Computed values

According to DFT-r2SCAN, monoclinic Pt2GaSi [P2_1/m] has a single-crystal elastic constant C46 of 0.7 GPa.

At the DFT-r2SCAN level, L12 VRh3 (under biaxial strain of +1.6% in the (001) plane) shows a Fermi velocity averaged over the Fermi surface of 4.954 10⁵ m/s, a ΔE vs. the undeformed cell of 9.290 meV/atom and an average in-plane stress (tensile positive) of 6.844 GPa.

According to r²SCAN+rVV10, monoclinic RaLaBr4 [C2/c] has a N(EF) with SOC of 0.09 per eV per atom.

At the r²SCAN+rVV10 level, monoclinic V2WTe6 [C2/m] (remark: metallic, and in good metals electrons carry most of the heat) shows a B/G of 1.38, a speed of sound (longitudinal) of 2.80 km s⁻¹, a shear-wave speed cs of 1.70 km s⁻¹, a mean acoustic wave velocity of 1.88 km s⁻¹, a θD of 189 K and a minimal lattice thermal conductivity (k_min) of 0.39 W/m-K.

At the r²SCAN+U level, Ba8Gd4Cu12O27 [C2/m] shows a largest site-resolved magnetic moment of 6.89 Bohr magnetons, a magnetic polarization J of 0.00 T, a Fermi-level spin polarization magnitude of 0.00 % and an energy of the lowest non-ferromagnetic order relative to the ferromagnetic state of -74 meV per magnetic atom.

At the MACE-MPA-0 (machine-learned potential) level, rhombohedral ordered In2Si1.5Ge0.5O7 [R-3m] shows a formation energy of -2.2 eV atom⁻¹.

At the GFN1-xTB (tight binding) level, B2PAs [R3m] (-2.4% biaxial strain in the (10-10) plane) shows a hole effective mass (harmonic mean over directions) of 0.224 mₑ, a ΔE vs. the undeformed cell of 18.28 meV/atom and an average in-plane stress (tensile positive) of -10.14 GPa.

At the DFT-r2SCAN level, tetragonal LuPd2Si2 [I4/mmm] shows a formation energy of -0.9 eV atom⁻¹.

According to DFT-r2SCAN, monoclinic BaNb2O6 [C2/m] (-2.4% uniaxial deformation along [001], cell otherwise fixed) (remark: without LO-TO splitting) has an ω_max(Γ) of 858 1/cm.

At the DFT-r2SCAN level, YbMg2Cu9 [P63/mmc] shows a color coordinate L* of 87, a color coordinate a* of 4, a colour coordinate b* of 8 and a metric chroma C*ab of 8.

At the DFT-r2SCAN level, LaMnNiP2 [I-4m2] shows a color coordinate L* of 74, a color coordinate a* of -2, a colour coordinate b* of 5 and a metric chroma C*ab of 5.

At the DFT-r2SCAN level, orthorhombic LaYMg3 [Imma] shows a principal EFG component Vzz at the La site of 13.3 ×10²¹ V/m², a quadrupole asymmetry parameter for lanthanum of 0.25, an absolute value of the nuclear quadrupole coupling constant of lanthanum of 66.3 MHz and a highest nuclear quadrupole resonance frequency of lanthanum of 14.1 MHz.

According to r²SCAN+rVV10, monoclinic C10H16MnO9S [P2_1] has a single-crystal elastic constant C11 of 36.3 GPa, a single-crystal elastic constant C12 of 15.5 GPa, a single-crystal elastic constant C13 of 17.1 GPa, a single-crystal elastic constant C22 of 37.2 GPa, a single-crystal elastic constant C23 of 11.4 GPa and a single-crystal elastic constant C33 of 28.6 GPa.

According to r²SCAN+rVV10, rhombohedral Sr2NiCu [R3m] (remark: metallic, and in good metals electrons carry most of the heat) has an electronic thermal conductivity at 300 K from the Wiedemann–Franz law (r2SCAN) of 64 W/m-K, a B/G of 2.37, a speed of sound (longitudinal) of 3.21 km s⁻¹, a shear-wave speed cs of 1.67 km s⁻¹, a mean acoustic wave velocity of 1.87 km s⁻¹, a θD of 180 K and a minimal lattice thermal conductivity (k_min) of 0.38 W/m-K.

At the r²SCAN+rVV10 with HSE06 band edges level, TaN(11-20) [P-6m2]/monoclinic HfZrO4(102) [ferroelectric hafnia (210)] (remark: this method failed a lab check: a barrier's change between two metals on one substrate) shows a Schottky barrier height for electrons of 1.24 eV and a Schottky barrier height for holes of 4.48 eV.

At the r²SCAN+rVV10 level, trigonal TlBaScCl6 [P-31c] shows a volume per atom of 32 Å³ per atom.

At the DFT-r2SCAN level, monoclinic Ti2CuAl3 [Pm] shows a volume per atom of 15 Å³ per atom.

According to DFT-r2SCAN, hexagonal BaAg4In6 [P-6m2] has a spectral extent of optical hyperbolicity of 0.00 eV and a mean imaginary part of the interband dielectric function from 800 to 2500 nm of 68.

According to DFT-r2SCAN, rhombohedral CaSc3In4 [R-3m] has an avg. Bader charge (Ca) of 1.26 e, an avg. Bader charge (Sc) of 1.35 e and an avg. Bader charge (In) of -1.33 e.

As measured, Ti2Be17 (phase not stated) has a density of 2.46 g/cm³ (X-ray). According to DFT-r2SCAN, Ti2Be17 [P63/mmc] has a modulus of elasticity in shear of 157 GPa, a Young's modulus E of 337 GPa, a negative ratio of transverse to axial strain of 0.07, a density ρ of 2.48 g/cm^3, a bulk modulus B of 130 GPa and a universal anisotropy of 0.02.

At the DFT-r2SCAN level, a Sn_C center in tetragonal Ge6Si3C [I-4m2] (substituted fraction x = 1/5) shows a substitution energy E_sub of -2.9 eV.

At the DFT-r2SCAN level, orthorhombic MgCoGa [Imma] shows a principal EFG component Vzz at the Mg site of 0.68 ×10²¹ V/m², a quadrupole asymmetry parameter for magnesium of 0.34, an absolute value of the nuclear quadrupole coupling constant of magnesium of 3.28 MHz, a highest nuclear quadrupole resonance frequency of magnesium of 0.963 MHz, a principal EFG component Vzz at the Co site of 1.47 ×10²¹ V/m² and a quadrupole asymmetry parameter for cobalt of 0.39.

At the DFT-r2SCAN level, rhombohedral Na4Y3ScS8 [R-3m] shows a me* (∥ ab) of 0.69 mₑ and an effective mass of electrons along the crystallographic c axis of 1.2 mₑ.

At the DFT-r2SCAN level, tetragonal GdRuSi [P4/nmm] shows a shortest Ru–Si distance of 2.41 angstrom and a shortest Gd–Ru distance of 3.01 angstrom.

According to r²SCAN+rVV10, rhombohedral NaYTeSe [R3m] has a mh* (ab plane) of 0.44 mₑ and a hole mass parallel to the c-axis of 3.5 mₑ.

According to DFT-r2SCAN, orthorhombic NbNiPd [Cmcm] has a volume per atom of 14 Å³ per atom.

According to DFT-r2SCAN, Ba6PdPt [P-31c] has a theoretical bandgap of 0.0 eV.

According to r²SCAN+rVV10, monoclinic C2H8N6NiS2 [P2_1/c] has a conduction-band effective mass at 10° from [10−1] of 2.9 mₑ, a conduction-band effective mass at 15° from [101] of 4.8 mₑ and a me* along b of 9.5 mₑ.

At the r²SCAN+rVV10 level, AgPuH2Cl8 [P-1] shows a shortest H–Cl distance of 1.30 angstrom, a shortest Ag–Cl distance of 2.52 angstrom and a shortest Pu–Cl distance of 2.56 angstrom.

According to DFT-r2SCAN, trigonal SrGaNpO6 [P-31c] has a theoretical bandgap of 1.3 eV.

At the DFT-r2SCAN level, tetragonal HfTaSn [I4/mmm] shows a Fermi-level DOS projected onto Hf 5d orbitals (per eV per Hf atom) of 0.59, a Fermi-level DOS projected onto Ta 5d orbitals (per eV per Ta atom) of 0.51, a Fermi-level DOS projected onto Sn 5s orbitals (per eV per Sn atom) of 0.004 and a Fermi-level DOS projected onto Sn 5p orbitals (per eV per Sn atom) of 0.12.

According to PET-OMAD-S (machine-learned potential), orthorhombic ordered Ga0.75Al0.25As0.5Sb0.5 [Cmm2] has an elastic-constant Debye temperature TD of 282.9 K.